Simulation summary

Crystal & Space group & Case & Method & Result \\
\hline
Sn3SSe2 & C2/m & - & PET-OMat-S (machine-learned potential) & Voigt–Reuss–Hill shear modulus 22.62 GPa; Young's modulus (Voigt–Reuss–Hill average) 58.95 GPa; Poisson's ratio ν$_H$ in the Hill approximation 0.303; polycrystalline longitudinal elastic wave velocity v$_l$ 3.769 km/s; polycrystalline transverse sound velocity 2.004 km/s; θ$_D$ from elastic constants 222.7 K \\
S substituting for P at the In$_{0.5}$Al$_{0.5}$P/In$_{0.5}$Ga$_{0.5}$P(001) heterointerface & - & 1.55×10¹⁴ cm⁻² & r2SCAN & site energy when replacing phosphorus in the interior of In$_{0.5}$Ga$_{0.5}$P, with the main interface site taken as zero -0.01 eV; relative energy ΔE (substituting for P in In$_{0.5}$Ga$_{0.5}$P atomic layer 7, main interface site = 0) 0.00 eV; energy of the impurity replacing P in the third atomic layer of In$_{0.5}$Ga$_{0.5}$P with respect to the main interface site 0.04 eV; impurity energy on the P sublattice in the first atomic plane of In$_{0.5}$Ga$_{0.5}$P, referenced to the principal interfacial site 0.01 eV; energy for P-site substitution in the second In$_{0.5}$Al$_{0.5}$P atomic layer with respect to the main interfacial site 0.00 eV; site energy when replacing phosphorus in the interior of In$_{0.5}$Al$_{0.5}$P, with the main interface site taken as zero 0.00 eV \\
Mn3Co2Pt3Ni4 & P4mm & - & PBEsol & incompressibility 201 GPa \\
ZnMnIrO6 & P-31c & at 300 K & r²SCAN+U & lattice thermal conductivity κ$_L$ 8.7 W/(m·K); lattice contribution to thermal conductivity in the isotopically pure limit 8.7 W/(m·K); lattice contribution to the thermal conductivity with 100 nm grains 5.2 W/(m·K); lattice contribution to the thermal diffusivity 3.0 mm²/s; C$_V$ 2.91 MJ/(m³ K); anharmonic linewidth/frequency (heat-capacity-weighted, %) 1.5 \\